Q: What does r2SCAN meta-GGA give for AlTi3 (space group Pm-3n)?
A: The unscreened intraband plasma energy is 2.40 eV, the lowest plasmon excitation energy is 16.40 eV, the localized surface plasmon resonance quality factor −ε1/ε2 at 633 nm is 0.38, the percentage of solar radiation absorbed by an opaque slab is 37 %, the fraction of daylight transmitted by a 10-nm-thick film is 24 % and the average interband ε₂ between 800 and 2500 nm is 49.

Task: estimate the MACE-MPA-0 (machine-learned potential) result for La5CoSn (space group P4/mmm) (remark: without LO-TO splitting).
Answer: highest optical phonon frequency at Γ 100 cm-1

Q: What does r2SCAN+rVV10 with HSE06 band edges give for N on O's site in ilmenite-type TiSnO3 (space group R-3) (in the growth that favours it most)?
A: The energy of formation for net charge 0 with the electron chemical potential at the VBM is 2.20 eV and the energy of formation for net charge -1 with the electron chemical potential at the VBM is 2.21 eV.

Task: estimate the r2SCAN with HSE06 band edges result for Tb on Mg's site in beta-MgMoO4 (space group C2/m) (site 4i at 0.2 0 0.36, in the growth that favours it most) (remark: further charges may be stable).
Answer: energy of formation for net charge +1 with the electron chemical potential at the VBM -2.44 eV and energy of formation for net charge 0 with the electron chemical potential at the VBM 1.12 eV

Task: estimate the r2SCAN meta-GGA result for GaZn2IrSr (space group P4/mmm).
Answer: plasma frequency ωp 2.68 eV, rms Fermi velocity ⟨v_F²⟩^(1/2) 3.92 ×10⁵ m/s, product of electrical resistivity ρ and carrier mean free path λ 33.6 ×10⁻¹⁶ Ω m², lowest Drude plasma frequency 2.62 eV, plasma frequency along the direction where it is highest 2.81 eV and resistivity–mean free path product along the best axis 31.4 ×10⁻¹⁶ Ω m²

Task: estimate the r2SCAN meta-GGA result for Al3Zr2Sc3 (space group Immm).
Answer: closest Zr–Al contact distance 2.96 angstrom and closest Sc–Al contact distance 2.99 angstrom

Task: estimate the r2SCAN meta-GGA result for Pd3Se2 (space group R32).
Answer: average volume per atom 18.9 Å3/atom

Q: What does r2SCAN meta-GGA give for Li3ReO4 (space group P2/c)?
A: The energy spacing of the two uppermost valence bands is 0.29 eV.

Task: estimate the r2SCAN with spin–orbit coupling result for Sr3SbN (space group P63/mmc).
Answer: undoped Seebeck coefficient at 600 K 168 uV/K and undoped Seebeck coefficient at 900 K 64 uV/K

Q: What does r2SCAN meta-GGA give for a neutral sulfur vacancy (site 3 of 3) in Sc8P3S4 (space group C2/m) (30-atom cell)?
A: The mean outward displacement of first-shell atoms from the defect site is 0.031 angstrom and the maximum displacement of a host atom from its unrelaxed position is 0.043 angstrom.

Task: estimate the r2SCAN+rVV10 result for KSrScBr6 (space group P-31c).
Answer: effective hole mass parallel to the ab plane 14 m0 and mh* (∥ c) 1.5 m0

Task: estimate the r2SCAN shifted to the HSE06 gap result for SnCuYS3 (space group P21/m).
Answer: calculated absorption edge offset above Eg 0.44 eV, absorption threshold for vertical transitions at α = 10 μm⁻¹ 3.18 eV, absorption coefficient at 589 nm from direct transitions 0.00 per μm and ideal solar conversion efficiency of a 0.5 micron thick PV cell without phonon-assisted absorption 10.1 %

Task: estimate the HSE06 hybrid DFT result for Hf2Pb3O7 (space group I4/mmm).
Answer: average volume per atom 14.9 Å3/atom

Q: What does r2SCAN meta-GGA give for Ga2Pt4MgSc (space group P4/mmm)?
A: The interband ε2 at 3 eV is 12 and the interband ε2 at 5 eV is 8.4.

Q: What does r2SCAN meta-GGA give for Sr2Au3Ga5 (space group Ibam)?
A: The Vzz(Sr) is 2.65 ×10²¹ V/m², the asymmetry parameter η of the Sr EFG tensor is 0.25, the magnitude of e²qQ/h at the Sr site is 19.6 MHz and the max. NQR freq. (Sr) is 3.25 MHz.

Task: estimate the r2SCAN meta-GGA result for Ru5CoNb4 (space group C2/m).
Answer: shear modulus of elasticity 93.6 GPa, elastic modulus (E) 249 GPa, Poisson's ratio 0.33, crystal density 10.2 g/cm³, bulk modulus B 242 GPa and universal anisotropy index A^U 0.25